Computed values

At the DFT (r2SCAN) level, LaCrS3 (R-3) shows a magnetic moment per formula unit of 0.00 μB.
At the DFT-PBEsol level, Fe8In (I4/mmm) (remark: another spin order may be lower) shows a magnetic moment per formula unit of 18.06 μB.